crystal; space group; theory; result
CaNiGa₂; Cmcm, no. 63; r2SCAN; "shear modulus 40 GPa; elastic modulus 100 GPa"
HgRhSiO₄(OH); Pnma, no. 62; PBEsol; "shear modulus 57 GPa; elastic modulus 152 GPa"
CuHg2BSe4; I-42m; r2SCAN+rVV10; "shear modulus 20 GPa; elastic modulus 54 GPa"
Zr₅Sb₃As; P6₃/mcm, no. 193; r2SCAN; "shear modulus 56.8 GPa; elastic modulus 147 GPa; Poisson's coefficient ν 0.29; ρ 7.76 g/cc; modulus of hydrostatic compression 117 GPa; universal anisotropy factor A_U 0.13"
ZrWIr₆; P-6m2, no. 187; r2SCAN; "shear modulus 190 GPa; elastic modulus 479 GPa; Poisson's coefficient ν 0.26; ρ 19.8 g/cc; modulus of hydrostatic compression 331 GPa; universal anisotropy factor A_U 0.08"
Li₈Cu₃ZnGe₄; P-43m, no. 215; r2SCAN+rVV10; "shear modulus 48 GPa; elastic modulus 115 GPa"
Ba6Pt2Cu; C2/m; r2SCAN+rVV10; "shear modulus 6.1 GPa; elastic modulus 15.8 GPa; Poisson's coefficient ν 0.30; ρ 5.25 g/cc; modulus of hydrostatic compression 12.1 GPa; universal anisotropy factor A_U 1.2"
HfNbCoSi₂; C2/m, no. 12; r2SCAN; "shear modulus 115 GPa; elastic modulus 288 GPa; Poisson's coefficient ν 0.25; ρ 8.68 g/cc; modulus of hydrostatic compression 188 GPa; universal anisotropy factor A_U 0.21"
Pt₄Cu₅; I4/mmm, no. 139; r2SCAN; "shear modulus 64.3 GPa; elastic modulus 175 GPa; Poisson's coefficient ν 0.36; ρ 15.3 g/cc; modulus of hydrostatic compression 210 GPa; universal anisotropy factor A_U 1.6"
Cu₂ZrTe₂S; C2/m, no. 12; r2SCAN; "shear modulus 21.0 GPa; elastic modulus 53.6 GPa; Poisson's coefficient ν 0.28; ρ 5.80 g/cc; modulus of hydrostatic compression 38.0 GPa; universal anisotropy factor A_U 0.52"
Ni₂PdPtO₆; R3, no. 146; r2SCAN+U; "shear modulus 82 GPa; elastic modulus 217 GPa"
CoAs₂; P2₁/c, no. 14; r2SCAN; "shear modulus 105 GPa; elastic modulus 252 GPa"
Sc₅Ru₄Ga; P4/mmm, no. 123; r2SCAN; "shear modulus 58.3 GPa; elastic modulus 152 GPa; Poisson's coefficient ν 0.31; ρ 6.91 g/cc; modulus of hydrostatic compression 132 GPa; universal anisotropy factor A_U 0.19"
La₂GeCl₂; R-3m, no. 166; r2SCAN+rVV10; "shear modulus 16 GPa; elastic modulus 39 GPa"
Y3AlN; Cmcm; r2SCAN; "shear modulus 56.4 GPa; elastic modulus 138 GPa; Poisson's coefficient ν 0.22; ρ 4.62 g/cc; modulus of hydrostatic compression 82.3 GPa; universal anisotropy factor A_U 0.09"
V3Cr3Ga2; R32; r2SCAN; "shear modulus 86.0 GPa; elastic modulus 205 GPa; Poisson's coefficient ν 0.19; ρ 6.68 g/cc; modulus of hydrostatic compression 112 GPa; universal anisotropy factor A_U 0.12"